When Al2Ba2O5 (P4/mmm) (at 20 GPa) is calculated with vdW-DF2, the calculated bandgap energy is 1.36 eV.